Simulation summary

revTPSS run on tetragonal platinum(II) sulfide finished: volume of the conventional unit cell = 74.22 Å³, number of atoms in the cell = 4
GGA-PBEsol run on Mn15Si26 in I-42d finished: unit cell volume (Z = 4) = 1909 Å³
PET-OMat-S (machine-learned potential) run on CrAgSSe in R3m finished: volume of the unit cell (hexagonal axes, Z = 3) = 240.4 Å³, volume per atom = 20.03 Å³
r²SCAN run on Al₂Fe₅B in I4/mcm finished: volume of the unit cell = 363.5 Å³, number of atoms in the cell = 32